Simulation summary

Calculations on RhSnS (space group P2₁/c) (temperature: 600, bands: hse06) with Boltzmann transport at a constant relaxation time (r2SCAN's bands fitted to HSE06's, with spin-orbit coupling) yield a S (undoped, T = 600 K) of 308 μV K⁻¹.